Simulation summary

## AlPS4 in No. 16
r2SCAN and r2SCAN+rVV10 results
remark: signs depend on the cell's orientation
52 component of the linear electro-optic tensor r: 0.39 pm/V
41 component of the linear electro-optic tensor r: 0.16 pm/V
63 component of the linear electro-optic tensor r: 0.12 pm/V

## PtCuW2 in No. 47
PBEsol results
lowest Γ-point phonon frequency excluding acoustic modes (imaginary reported as negative): 80.48 cm-1

## NbTaNa2Se4 in No. 187
r2SCAN results
E above hull: 0.0 meV per atom
cohesive energy: 4.48 eV/atom
mass density: 6.50 g/cc
spin-orbit-corrected formation energy per atom: -1.142 eV/atom

## Ru2Si in No. 225
r2SCAN results
N(E) within ~0.2 eV of EF: 1.047 states/eV per atom
average vF: 5.123 10⁵ m/s

## AlTaTi2C2 in No. 186
MS1 results
N(E) within ~0.4 eV of EF: 0.309 states/eV per atom

## high-temperature LiBH4
r2SCAN results
nearest-neighbour bond length d(B–H): 1.21 Å
nearest-neighbour bond length d(Li–H): 1.88 Å

## PHSF2 in No. 14
r2SCAN+rVV10 results
E above hull: 15 meV per atom
cohesive energy: 3.61 eV/atom
mass density: 2.15 g/cc

## C4H2CsN3O4 in No. 14
r2SCAN+rVV10 results
E above hull: 174 meV per atom
cohesive energy: 5.19 eV/atom
mass density: 2.83 g/cc

## InHgPSe in No. 160
r2SCAN+rVV10 results
B0: 62 GPa

## CuAg4NCl2 in No. 71
r2SCAN results
lowest Γ-point phonon frequency excluding acoustic modes (imaginary reported as negative): -47.76 cm-1

## LaMg2As2 in No. 164, biaxially strained by +4.5% in the (0001) plane
HSE06 results
calculated VBM–CBM gap: 0.0 eV

## Ga3AlPAs3 in Pmm2, -1.5% uniaxial strain along [100]
HSE06 results
largest Ga–ligand distance in the first coordination shell: 2.462 Å
mean lateral strain ε_lat: 0.363 %

## C14H21NO in No. 4
r2SCAN+rVV10 results
modulus of rigidity (G): 5.3 GPa
Young's modulus: 13.8 GPa
Poisson's ratio (μ): 0.31
mass density: 1.27 g/cc
modulus of hydrostatic compression: 11.8 GPa
universal anisotropic index: 3.0

## VHfBr6 in No. 162, at a temperature of 300 K
r2SCAN+U+rVV10 results
lattice thermal conductivity along the a axis: 0.61 W m⁻¹ K⁻¹
κ_lat (b axis): 0.61 W m⁻¹ K⁻¹
lattice part of the thermal conductivity along c: 7.0 W m⁻¹ K⁻¹

## (10-10)-oriented Ga2Ni2YMg surface in No. 164, t_film = 10.8 Å
PBEsol results
WF: 4.5 eV

## (010)-oriented In2SiF6 surface in No. 69, terminated by 2 F, with In2SiF2 beneath, from the bulk band edges
r2SCAN+rVV10 results
valence band maximum below the vacuum level: 6.3 eV

## Sn4CoFe in No. 97
PBEsol+SOC results
net magnetization: 0.1 μ_B/atom

## Co4CaAs2, (100) slab, ~14 Å thick, indexed on the ordered crystal's axes, outermost As replaced by Sb
HSE06 results
N(E) within ~0.2 eV of EF: 0.185 states/eV per atom
spin polarization near the Fermi level: 36.25 %
maximum spin magnetic moment on a single atom: 1.953 Bohr magnetons

## K2Na4Sr12O15 in P-3m1
r2SCAN+rVV10 results
mean atomic volume: 17 Å³/atom

## ordered GaSb0.5As0.5 in No. 156, 3/3 superlattice
r2SCAN results
mass density: 5.410 g/cc
nearest-neighbor distance averaged over all atoms: 2.527 Å
unit-cell parameter a: 4.164 Å
unit-cell parameter c: 20.61 Å
mean interatomic distance between arsenic and its 4 nearest neighbouring atoms: 2.511 Å
mean interatomic distance between antimony and its 4 nearest neighbouring atoms: 2.609 Å

## CrInF3 in No. 2
r2SCAN+U+rVV10 results
mean atoms-in-molecules (AIM) basin volume for In: 25.3 Å³
mean atoms-in-molecules (AIM) basin volume for Cr: 11.2 Å³
mean atoms-in-molecules (AIM) basin volume for F: 13.6 Å³

## GaSi3C3N in No. 6, neutral Ga vacancy (V_Ga), 32-atom simulation cell
r2SCAN results
average outward relaxation of the first-neighbor shell around the defect: 0.144 Å
largest displacement magnitude among host-lattice atoms: 0.171 Å

## InAl3As4 in Amm2, on the lattice of InAl3P4
r2SCAN results
nearest-neighbor distance averaged over all atoms: 2.390 Å
⟨d⟩ from the As site to its 4 NNs: 2.417 Å

## Bi2PdBa2 in No. 12
r2SCAN+rVV10 results
barium 5p occupation number per atom: 6.0
centre of gravity of the occupied Ba 5p states with respect to the Fermi energy: -14.06 eV
palladium 4d occupation number per atom: 9.5
centre of gravity of the occupied Pd 4d states with respect to the Fermi energy: -2.58 eV
bismuth 6s occupation number per atom: 1.8
centre of gravity of the occupied Bi 6s states with respect to the Fermi energy: -10.74 eV